Compound, Space group, Method, Energy above hull [meV/atom], Cohesive energy [eV/atom], Density [g/cm³], Formation energy with spin-orbit coupling [eV/atom]
LiCa2PuTe4, P2/m, r2SCAN+rVV10, 30, 4.07, 5.63, -1.581